DFT results

Compound, Space group, System, Theory, Remark, Result
NaMg4V3O12, "I-42d, No. 122", -, r²SCAN, signs depend on the cell's orientation, piezoelectric strain tensor component d14 -1.7 pC/N; piezoelectric strain tensor component d36 -1.8 pC/N
Cs4(SH)2Se, I4/mmm, -, r²SCAN+rVV10, -, mean Cs Bader volume 38.2 Å³; mean H Bader volume 5.8 Å³; mean Se Bader volume 49.0 Å³; mean S Bader volume 34.5 Å³
SiN2, "Pa-3, No. 205", -2% uniaxial strain along [111], r²SCAN+D3(BJ), -, ΔE vs. the undeformed cell 8.283 meV/atom; uniaxial stress σ (positive in tension) -18.50 GPa
WSi2(110) contact to 1L-h-BN, -, -, r²SCAN+rVV10, -, Wad (unrelaxed) 0.364 J/m²; monolayer–substrate separation 3.57 Å; contact work function 4.362 eV; shift of the vacuum level caused by the 2D overlayer -0.539 eV